When SrMg2Bi2 (space group P-3m1) is calculated with r²SCAN+D3(BJ), the unit cell volume is 157.8 Å³, the number of atoms in the cell is 5 and the volume per atom is 31.56 Å³.
We ran optB86b-vdW on vacancy-ordered double perovskite Cs2SnCl6 (space group Fm-3m) and found that its unit cell volume is 1097 Å³ and its number of formula units Z is 4.
When V2GaSn (space group Fm-3m, no. 225) is calculated with r2SCAN, the unit cell volume (Z = 4) is 267.4 Å³.
We ran PET-OMat-S (machine-learned potential) on Pd4AgAu2 (space group C2/m, no. 12) and found that its unit-cell volume is 457.6 Å³ and its number of atoms in the cell is 28.
When zinc-blende gallium phosphide (space group F-43m, no. 216) is calculated with PBE, the volume of the conventional unit cell (Z = 4) is 167.3 Å³.
When Li3AlGa2O6 (space group C2/m, no. 12) is calculated with HSE06, the unit cell volume (Z = 2) is 204.6 Å³.
We ran r2SCAN on Mg5Pd (space group P-62m, no. 189) and found that its unit cell volume is 116.6 Å³ and its number of formula units Z is 1.
When BaHfInP3 (space group Cmcm, no. 63) is calculated with r2SCAN, the unit cell volume (24 atoms) is 593.3 Å³ and the volume per atom is 24.72 Å³.
When Y2Zr4C5F2 (space group R-3m) is calculated with r²SCAN+rVV10, the volume of the conventional unit cell (hexagonal axes, 39 atoms) is 530.0 Å³.
We ran r²SCAN+rVV10 on HfZrCl8 (space group I-4m2, no. 119) and found that its volume of the unit cell is 445.8 Å³ and its number of formula units Z is 2.
We ran r2SCAN on LaB8 (space group P6/mmm, no. 191) and found that its unit cell volume (9 atoms) is 138.6 Å³ and its volume per atom is 15.40 Å³.
We ran PET-OMAD-S+D3(BJ) (machine-learned potential) on Zn4SbP3I4 (space group Cm, no. 8) and found that its conventional cell volume is 634.4 Å³ and its number of formula units Z is 2.
We ran r2SCAN on Nb10Ge7 (space group P-31m) and found that its cell volume (Z = 1) is 284.6 Å³.
We ran LDA on HfS3 (hafnium trisulfide) (space group P21/m, no. 11) and found that its cell volume (Z = 2) is 153.5 Å³ and its volume per atom is 19.19 Å³.
We ran r2SCAN on TiNbSi2 (space group Pmmm, no. 47) and found that its unit cell volume is 60.44 Å³ and its number of atoms in the cell is 4.
When GeSb2S7 (space group P1, no. 1) is calculated with r²SCAN+rVV10, the unit cell volume (40 atoms) is 1027 Å³.
When Cs4Na2TlP3 (space group Fmm2) is calculated with r2SCAN, the cell volume is 1484 Å³ and the number of formula units Z is 4.
When IrCoZn6 (space group Pmm2, no. 25) is calculated with PBEsol, the cell volume (Z = 1) is 103.5 Å³.
We ran SevenNet-l3i5+D3(BJ) (machine-learned potential) on Hg3Bi2S2Cl8 (space group C2/m, no. 12) and found that its unit cell volume (30 atoms) is 801.7 Å³ and its volume per atom is 26.72 Å³.
When Na2LiRhCl6 (space group R3, no. 146) is calculated with vdW-DF, the conventional cell volume (hexagonal axes) is 752.7 Å³ and the number of atoms in the cell is 30.
We ran r2SCAN on TiCo6P4 (space group P-6m2, no. 187) and found that its volume of the conventional unit cell (Z = 1) is 121.9 Å³.
We ran r2SCAN on L10 NiPd (space group P4/mmm, no. 123) and found that its unit cell volume is 25.82 Å³, its number of atoms in the cell is 2 and its volume per atom is 12.91 Å³.
We ran r2SCAN on CuAgSn (space group Pnma, no. 62) and found that its unit cell volume is 222.1 Å³ and its number of atoms in the cell is 12.
When Ca2AgAl7 (space group P-4m2, no. 115) is calculated with PBEsol, the volume of the conventional unit cell is 203.8 Å³, the number of atoms in the cell is 10 and the volume per atom is 20.38 Å³.
When Ac2NiCrO6 (space group C2/m, no. 12) is calculated with r²SCAN+U, the unit cell volume (Z = 4) is 490.4 Å³ and the volume per atom is 12.26 Å³.
When TiRu5 (space group Cmmm, no. 65) is calculated with r2SCAN, the cell volume is 167.8 Å³ and the number of atoms in the cell is 12.
We ran HSE06 on ScNi3Ga2 (space group P63/mmc) and found that its volume of the conventional unit cell is 161.7 Å³ and its number of formula units Z is 2.
We ran HSE12 on CdZn2S3 (space group Cc, no. 9) and found that its unit cell volume (24 atoms) is 517.2 Å³ and its volume per atom is 21.55 Å³.
When TaVMn (space group Imma, no. 74) is calculated with r2SCAN, the unit cell volume is 170.8 Å³, the number of formula units Z is 4 and the volume per atom is 14.23 Å³.
When ZnPt5P (space group P4/mmm, no. 123) is calculated with HSE06, the conventional cell volume is 104.3 Å³ and the number of atoms in the cell is 7.
We ran r²SCAN+D3(BJ) on NbSn (space group Cmcm, no. 63) and found that its cell volume (24 atoms) is 486.1 Å³.
When NaSmP2S6 (space group P21/c) is calculated with vdW-DF-cx, the unit cell volume is 859.2 Å³ and the number of formula units Z is 4.